First-principles data

When CaAg2SiSe3S (space group P1) is calculated with r2SCAN, the conventional cell volume is 190.2 Å³ and the number of formula units Z is 1.